| formula | space group | system | theory | remark | result |
|---|---|---|---|---|---|
| ordered Ba₀.₅Ca₀.₅F₂ | I4₁/amd | - | r2SCAN | - | lowest optical phonon at the zone centre (negative if imaginary) 66.50 cm⁻¹ |
| P-3m1 La2O3(01-11) on I4/mmm Sm2O2Te(101) | - | - | r2SCAN+rVV10 | - | work of separation 1.35 J/m²; shortest distance across 2.25 Å; interface dipole 0.0983 eV |
| Li2Au4AlSn | R-3m | - | r2SCAN | - | reflectance (450 nm) 74 %; reflectance (550 nm) 70 %; reflectance (633 nm) 68 %; reflectance (650 nm) 68 % |
| Ag2 Al1 Ba8 | Cm | - | r2SCAN | - | states at the Fermi level 0.90 per eV per atom |
| Mg1 P2 Si1 | Pna2₁ | T/K = 300 | r2SCAN | - | lattice thermal conductivity 22 W/(m K); isotopically pure lattice thermal conductivity 22 W/(m K); lattice thermal conductivity in 100 nm grains 8.9 W/(m K); lattice thermal diffusivity 13 mm²/s; isochoric heat capacity 1.64 MJ/(m³ K); heat capacity weighted anharmonic linewidth percent of frequency 0.62 |
| Ce1 O8 Sr6 | Fm3̄m | - | HSE06 | - | theoretical band gap 4.60 eV |
| As2 O6 Pb1 | P3̄1m | Pb self-interstitial | r2SCAN with HSE06 band edges | further charges may be stable | unpaired electrons (charge +2) 0.00; unpaired electrons (charge +1) 1 |
| ordered In₁.₅Ga₀.₅O₃(112̄3) surface | R3̄ | - | r2SCAN | - | surface energy 1.29 J/m² |
| RuSi2 | Cmce | - | r2SCAN shifted to the HSE06 gap | - | theoretical onset above band gap 0.60 eV; onset of direct absorption at 10 per μm 1.95 eV; direct absorption at 589 nm 16 per μm; efficiency of an ideal solar cell 0.5 μm thick by direct absorption 17.5 % |
| Mo1 O3 | R3c | - | r2SCAN | signs depend on the cell's orientation | ions' part of the Pockels coefficient (r51) -20.9 pm/V; ions' part of the Pockels coefficient (r33) -15.3 pm/V; ions' part of the Pockels coefficient (r22) -11.5 pm/V; ions' part of the Pockels coefficient (r13) -8.09 pm/V |
| Sr3Ga3Al | C2/m | (010) surface, ending in Sr3Ga3Al over Sr3Ga3Al | r2SCAN | - | work function 3.07 eV |
| Hf1 Mn2 Se4 | P4₁22 | - | r2SCAN shifted to the HSE06 gap | - | theoretical onset above band gap 0.84 eV; onset of direct absorption at 10 per μm 2.60 eV; direct absorption at 589 nm 2.1 per μm; efficiency of an ideal solar cell 0.5 μm thick by direct absorption 17.1 % |
| Fe1 Mg3 Mo4 O24 Sr8 | C2/m | - | r2SCAN+U | - | energy above hull 3 meV/atom; density 5.37 g/cm³ |
| Mn1 Ni1 O6 Sc2 | P2₁/c | - | r2SCAN+U | without LO-TO splitting | highest zone-center phonon frequency 672 cm⁻¹ |
| TiP2Se6 | R3 | at 600 K | r2SCAN+rVV10 | - | median speed (heat carriers along the worst direction) 1.3 km/s; median lifetime (heat carriers along the worst direction) 20 ps |
| film of a-Ba₂La₂O₅ on GaN | - | - | r2SCAN with hybrid band edges | a learned potential made the glass | hole barrier -0.126 eV |